With r2SCAN meta-GGA, we obtain for BiGaCr2S6 (space group P21/m) a dE_g/dP of 24.2 meV/GPa, a computed change in band gap per unit volumetric strain of -1.21 eV, a computed change in the smallest direct energy gap per unit volumetric strain of -2.20 eV, a logarithmic volume derivative of the magnetic moment of 0.24 and a bulk modulus −V(∂P/∂V) of 49.8 GPa.

Calculations on Cd2InGaGe2N6 (space group Pna21) with DD-r²SCANH with spin-orbit coupling yield a computed VBM–CBM gap of 2.28 eV.

Calculations on MgGeSiO5 (space group C2/c) with r²SCAN shifted to the HSE06 gap yield a n(0) of 1.69, an ε_inf of 2.85, a real refractive index (589 nm) of 1.70, a double refraction at long wavelengths of 0.018, a Δn(589 nm) of 0.017 and an Abbe number V_d of 70.

With r2SCAN meta-GGA, we obtain for Na2HfGeO5 (space group P21/c) (non-spin-polarized) a formation energy from the elements of -2.51 eV per atom.

With r2SCAN meta-GGA, we obtain for Pt3In7 (space group Im-3m) a bulk modulus of 103 GPa.

Calculations on hole-type charge carriers in Rb6AlSb3 (space group P21/m) with HSE06 + SOC yield a 300 K Seebeck coefficient when doped to 1e+18 carriers per cubic centimeter of 538 μV/K, a 300 K Seebeck coefficient when doped to 1e+19 carriers per cubic centimeter of 341 μV/K and a 300 K Seebeck coefficient when doped to 1e+20 carriers per cubic centimeter of 156 μV/K.

Calculations on Nb3CSe3 (space group P21/m) with r2SCAN meta-GGA yield a real permittivity ε′ at 633 nm of 2.8 and an imaginary permittivity ε″ at 633 nm of 19.

Calculations on antisite Sb on the P sublattice (Sb_P) in CdSnSbP (space group Cc) (optimal growth conditions for forming the defect) with r²SCAN+rVV10 with HSE06 band edges yield a formation energy for E_F in the middle of the band gap of 0.12 eV.

Calculations on MnRuSn4 (space group I422) with r2SCAN meta-GGA (remark: the magnetic order is undecided) yield a maximum local magnetic moment of 3.55 μB, a saturation magnetic polarisation J_s of 0.00 T, an absolute spin polarisation at the Fermi level of 0.00 % and an energy gain of the FM state over the most stable alternative spin configuration of -1 meV per magnetic atom.

With r²SCAN+rVV10, we obtain for melt-quenched amorphous Sb-Te-Si-Se (28 at.% Te, 8 at.% Si and 5 at.% Se, balance Sb) (remark: a learned potential made the glass) a mass density ρ_m of 5.68 g/cm3.

Calculations on RbTl2UI6 (space group R3) with r²SCAN+U yield an energy separation to the next valence band of the same spin of 0.00 eV and an energy separation between the spin-up and spin-down valence-band maxima of 1.07 eV.

With RPA@r²SCAN, we obtain for D022 NbPd3 a formation energy from the elements of -0.47 eV per atom.